DFT results

Ba3Mn2O6 (I4/mmm); r2SCAN+U; phonon band center 247 cm-1; Debye temperature from the mean phonon frequency 475 K; largest frequency gap in the phonon band structure 8 cm-1; zero-point vibrational energy (ZPVE) 46.0 meV/atom; heat capacity per unit mass at constant volume and 298 K 0.388 J/g·K
K₂Se₂O₇ (C2/c); DFT-r2SCAN; mean phonon frequency ⟨ω⟩ for K atoms 119 cm-1; mean phonon frequency ⟨ω⟩ for Se atoms 318 cm-1; mean phonon frequency ⟨ω⟩ for O atoms 427 cm-1
kesterite SnZnCu₂S₄; DFT-r2SCAN; mean phonon frequency ⟨ω⟩ for Cu atoms 113 cm-1; mean phonon frequency ⟨ω⟩ for Zn atoms 145 cm-1; mean phonon frequency ⟨ω⟩ for Sn atoms 141 cm-1; mean phonon frequency ⟨ω⟩ for S atoms 267 cm-1
LaCrP₂O₈ (P-3); r2SCAN+U; mean phonon frequency ⟨ω⟩ for La atoms 103 cm-1; mean phonon frequency ⟨ω⟩ for Cr atoms 334 cm-1; mean phonon frequency ⟨ω⟩ for P atoms 651 cm-1; mean phonon frequency ⟨ω⟩ for O atoms 515 cm-1
CuTi₅Sb₃ (P6₃/mcm); DFT-r2SCAN; mean phonon frequency ⟨ω⟩ for Ti atoms 216 cm-1; mean phonon frequency ⟨ω⟩ for Cu atoms 137 cm-1; mean phonon frequency ⟨ω⟩ for Sb atoms 144 cm-1
CrYTeO₆ (P-31c); r2SCAN+U; mean phonon frequency ⟨ω⟩ for Y atoms 170 cm-1; mean phonon frequency ⟨ω⟩ for Cr atoms 332 cm-1; mean phonon frequency ⟨ω⟩ for Te atoms 262 cm-1; mean phonon frequency ⟨ω⟩ for O atoms 471 cm-1
LiSCN (Pnma); r2SCAN+rVV10; mean phonon frequency ⟨ω⟩ for Li atoms 270 cm-1; mean phonon frequency ⟨ω⟩ for C atoms 757 cm-1; mean phonon frequency ⟨ω⟩ for N atoms 545 cm-1; mean phonon frequency ⟨ω⟩ for S atoms 243 cm-1
CrGe (P2₁3); DFT-r2SCAN; mean phonon frequency ⟨ω⟩ for Cr atoms 195 cm-1; mean phonon frequency ⟨ω⟩ for Ge atoms 155 cm-1